DFT results

| crystal | space group | theory | remark | result |
|---|---|---|---|---|
| cubic F6HfTa | Fm-3m | TPSS | doubtful: a missing or small moment may come from starting with too little spin, or none | volume 18 Å³ per atom |
| tetragonal La2Mg5Y | I4/mmm | DFT-r2SCAN | - | interband ε2 (0.5 eV) 61; interband ε2 (0.75 eV) 50; interband ε2 (1 eV) 35; interband ε2 (1.25 eV) 30; interband ε2 (1.5 eV) 25; interband ε2 (2 eV) 20 |